First-principles data

Within r2SCAN, AlInCu₂Pd₂Hf₂ (P4̄m2) is found to have a theoretical SOC-corrected band gap of 0.00 eV.

Al₃Pt₁₂W (P4/mmm) was studied in r2SCAN, where its C11 equals 355 GPa, its C12 equals 202 GPa, its C13 equals 199 GPa, its C33 equals 349 GPa, its C44 equals 111 GPa and its C66 equals 122 GPa.

A F_Se center in ScYO₂Se (P2₁/m) was studied in r2SCAN with HSE06 band edges, where its (1+/0) charge transition level above the VBM equals 2.58 eV and its donor ionization energy (1+/0) equals 0.67 eV.

Bi₂Sn₂Hg (P4/mbm) was studied in r2SCAN+rVV10, where its NN Sn–Bi separation equals 3.20 Å and its NN Hg–Sn separation equals 3.35 Å.

PdRuZr₂Sb₂ (I4̄2d) was studied in r2SCAN+SOC (remark: The undoped crystal's own electrons and holes change the coefficient by 10 μV/K or more up to 10¹⁹ per cm³ at 900 K, and the second set's often at heavier doping and lower temperature too. Those values hang on the gap, and on giving electrons and holes the same relaxation time. HSE06 gives these bands a gap of 1.14 eV), where its intrinsic Seebeck coefficient along the a axis at 600 K equals -79 μV K⁻¹, its intrinsic Seebeck coefficient along the a axis at 900 K equals -85 μV K⁻¹, its intrinsic c-axis thermopower at 600 K equals 115 μV K⁻¹ and its intrinsic c-axis thermopower at 900 K equals 46 μV K⁻¹.

Sc₄O (Cmce) was studied in r2SCAN, where its √⟨u²⟩ per Cartesian component for Sc at 298 K equals 0.085 Å and its √⟨u²⟩ per Cartesian component for O at 298 K equals 0.086 Å.

Within r2SCAN, Ni₅Ti (C2/m) is found to have a theoretical energy gap of 0.00 eV.

Within HSE06+SOC, electrons in HgCd3S4 (P-43m) is found to have a thermoelectric power at 300 K and a carrier density of 1e+18 cm⁻³ of -250 μV K⁻¹, a thermoelectric power at 300 K and a carrier density of 1e+19 cm⁻³ of -92 μV K⁻¹ and a thermoelectric power at 300 K and a carrier density of 1e+20 cm⁻³ of -25 μV K⁻¹.

Within r2SCAN, Y3SbO7 (P-1) (at 600 K) is found to have a lattice component of thermal conductivity (κ_l) of 2.5 W/mK, a lattice thermal conductivity κ_pure of isotopically pure material of 2.5 W/mK, a κ_lat (grain size 100 nm) of 2.0 W/mK, a phononic thermal diffusivity of 0.85 mm²/s, a ρc_v of 2.91 MJ/(m³ K) and an anharmonic phonon line width in % of frequency (heat-capacity-weighted average) of 5.5.

Within r2SCAN, YAm6O12 (R-3) is found to have a theoretical energy gap of 0.00 eV.

Zr6ON2 (Pnnm) was studied in r2SCAN, where its plasma frequency equals 2.3 eV, its Fermi velocity v_F (rms) equals 0.22 ×10⁶ m/s, its logarithmic moment ω_ln of the Eliashberg function equals 23 meV, its λ-weighted rms phonon frequency √⟨ω²⟩ equals 29 meV, its electron-phonon coupling constant λ times mean square phonon energy equals 540 meV² and its λ-weighted median phonon energy equals 21 meV.

Within r2SCAN+U, CrGaMgO₄ (P4₁22) is found to have a density of states effective mass for electrons of 0.61 m_e, a conduction band effective density of states N_c at 300 K of 1.2e+19 per cm³, a separation between the lowest conduction band and the next one of the same spin of 0.05 eV, an effective hole mass of 14 m_e, a density of states effective mass of holes of 22 m_e and an effective valence band density of states (300 K) of 2.6e+21 per cm³.

Within r2SCAN+rVV10 shifted to the HSE06 gap, GeS (P4/nmm) is found to have a theoretical excess of the optical onset over the energy gap of 0.02 eV, an E_onset (direct absorption, α = 10/μm) of 1.56 eV, a direct absorption coefficient at 589 nm of 60 per μm and a theoretical maximum power conversion efficiency of a 0.5 μm thick solar cell from direct absorption of 32.2 %.

Within r2SCAN+U, PuO2 (Fm-3m) is found to have an E_hull of 0.0 meV per atom and a D_calc of 11.57 g cm⁻³. In the lab, PuO2 (Fm-3m) shows a density of 11.46 g/cm³ (fcc).

AlNi₇Ge₂ (I4/mmm) was studied in r2SCAN, where its mean density of states in a window of roughly ±0.2 eV centred on E_F equals 0.438 states/eV per atom.

Sn₂Ni₃Li₅O₁₀ (P1̄) was studied in HSE06, where its magnitude of the largest Ni magnetic moment within atomic spheres equals 1.66 Bohr magnetons and its magnitude of the largest O magnetic moment within atomic spheres equals 0.15 Bohr magnetons.

Within r2SCAN, LiCd2InS4 (Cm) is found to have a D_calc of 4.07 g cm⁻³, an E_hull (compound itself excluded from the hull) of 21 meV per atom and a cohesive energy of the solid of 3.19 eV per atom.

Within r2SCAN+U, VPuRbF₆ (Imma) is found to have a Rb 4p electron count per atom (filled states) of 6.0, a centroid of the occupied Rb 4p PDOS (E_VBM = 0) of -11.41 eV, a Pu 6d electron count per atom (filled states) of 0.9, a centroid of the occupied Pu 6d PDOS (E_VBM = 0) of -6.98 eV, a Pu 5f electron count per atom (filled states) of 5.2 and a centroid of the occupied Pu 5f PDOS (E_VBM = 0) of -1.53 eV.

CoV₂ (P3̄m1) was studied in PET-OMat-S (machine-learned potential), where its C44 equals 62.64 GPa, its ν_H equals 0.331, its polycrystalline P-wave velocity equals 6.078 km/s, its aggregate shear-wave velocity V_S equals 3.054 km/s and its Debye temperature from elastic constants equals 441.1 K.

Na₂K₂IO₆ (C2/m) was studied in r2SCAN, where its E_hull equals 80 meV per atom, its cohesive energy of the solid equals 3.24 eV per atom, its D_calc equals 3.32 g cm⁻³ and its formation energy with SOC equals -1.218 eV per atom.

Within optB88-vdW, γ'-MoC is found to have a modulus of elasticity in shear (isotropic) of 133 GPa, an isotropic Young's modulus of 352 GPa, an isotropic transverse contraction ratio of 0.323, a C11 of 506 GPa, a C12 of 157 GPa and a C13 of 305 GPa. As measured, MoC (hexagonal) has a Poisson's ratio of 0.204.

Mg4In2N (I41/amd) was studied in r2SCAN (remark: metallic, and in good metals electrons carry most of the heat), where its Wiedemann–Franz estimate of κ_e at T = 300 K equals 63 W/mK, its B/G equals 1.34, its longitudinal sound velocity v_L equals 5.45 km/s, its transverse acoustic velocity equals 3.33 km/s, its mean sound velocity v_m equals 3.68 km/s, its Debye temperature T_D equals 417 K and its minimum phonon thermal conductivity equals 0.98 W/mK.

NiAs-type TiSb was studied in r2SCAN, where its D_calc equals 6.38 g cm⁻³, its E_hull (compound itself excluded from the hull) equals -54 meV per atom, its cohesive energy of the solid equals 4.16 eV per atom and its DOS at the Fermi level equals 0.77 per eV per atom.

Ta2InC (P63/mmc) was studied in PBEsol, where its D_calc equals 13.27 g cm⁻³, its mean nearest-neighbor separation equals 2.377 Å, its lattice parameter a equals 3.139 Å, its unit-cell edge length c equals 14.33 Å and its average of the 12 shortest interatomic distances from the In site equals 3.070 Å.

Within r2SCAN, CuPtSr₂ (Amm2) is found to have a NN Pt–Cu separation of 2.57 Å, a NN Sr–Cu separation of 3.10 Å and a NN Sr–Pt separation of 3.15 Å.

Within r2SCAN+SOC, conduction-band electrons in AuRbI₃ (C2/m) (remark: The undoped crystal's own electrons and holes change the coefficient by 10 μV/K or more up to 10¹⁸ per cm³ at 600 K and up to 10¹⁹ at 900 K, and the second set's often at heavier doping and lower temperature too. Those values hang on the gap, and on giving electrons and holes the same relaxation time. r2SCAN usually makes a gap too narrow. HSE06 gives these bands a gap of 0.79 eV) is found to have a (PF/τ)_max (300 K) of 10 ×10¹⁰ W/(m K² s), a (PF/τ)_max (600 K) of 18 ×10¹⁰ W/(m K² s) and a (PF/τ)_max (900 K) of 25 ×10¹⁰ W/(m K² s).

Within r2SCAN, Ga₄AgPd₃Ba₂ (P4̄m2) is found to have a colour parameter L* of 87, an a* of -7, a CIELAB b* of 13 and a CIELAB chroma C* of 14.

Ag₂Mn₃Ir (Pm) was studied in GAM, where its total magnetic moment per atom equals 0.64 μB/atom.

FeNi4Zn3 (P4/mmm) was studied in r2SCAN, where its mean density of states in a window of roughly ±0.2 eV centred on E_F equals 0.462 states/eV per atom, its spin polarization near the Fermi level equals -35.12 % and its largest local magnetic moment (spin contribution) equals 3.106 Bohr magnetons.

SnHfS₃ (P2₁/m) was studied in r2SCAN+SOC, where its spin-orbit-induced spin splitting in the valence band equals 0.00 meV, its valence-band linear Rashba/Dresselhaus spin-splitting coefficient equals 0.00 eV Å, its conduction-band spin splitting equals 0.00 meV and its CB spin-splitting coefficient α equals 0.00 eV Å.

ordered TiS₁.₅Se₀.₅ (P3̄m1) was studied in rVV10, where its cell volume per atom equals 20.3 Å³/atom.

The (110) surface of Ag2InBS4 (I-4) (ending in S over AgIn, from the bulk band edges) was studied in HSE06, where its valence band maximum below the vacuum level equals 6.24 eV.